DFT results

HSE06 gives monoclinic ordered KAl0.5In0.5Sb [#8] (1 + 1 superlattice) a mean separation ⟨d⟩ between indium and its 4 closest neighbors of 2.914 Å and a mean separation ⟨d⟩ between aluminum and its 4 closest neighbors of 2.776 Å.